Calculated properties

r²SCAN run on CaTlSbI4Br2 [C2] finished: unit-cell volume (Z = 2) = 768.4 Å³
r2SCAN+rVV10 run on CoPtNiSi3 [R3m] finished: unit-cell volume (hexagonal axes, Z = 3) = 240.9 Å³